TaNbC2 (P3m1) was studied in MACE-MPA-0 (machine-learned potential), where its unit cell volume (12 atoms) equals 135.8 Å³.
Within DFT (PBE), PbSnAs2 (R3m) is found to have a cell volume (hexagonal axes) of 330.4 Å³, a number of atoms in the cell of 12 and a volume per atom of 27.53 Å³.
Within revPBE, TaNbTi6Si8 (Fmmm) is found to have a unit cell volume of 977.9 Å³ and a number of atoms in the cell of 64.
Within SevenNet-0 (machine-learned potential), LiCu3 (Pm-3m) is found to have a cell volume V (4 atoms) of 47.51 Å³.
Within r²SCANh, Ca7BiSi8Te8O48 (P312) is found to have a volume of the unit cell of 853.2 Å³ and a number of atoms in the cell of 72.
cubic NiP2 was studied in r2SCAN meta-GGA, where its volume of the conventional unit cell equals 160.6 Å³ and its number of atoms in the cell equals 12.
Within PET-OMat-S (machine-learned potential), LaYBC2 (I4mm) is found to have a unit cell volume of 159.3 Å³ and a number of atoms in the cell of 10.
Y2Pd5Pt5 (Pmmm) was studied in r2SCAN meta-GGA, where its cell volume equals 214.2 Å³ and its number of atoms in the cell equals 12.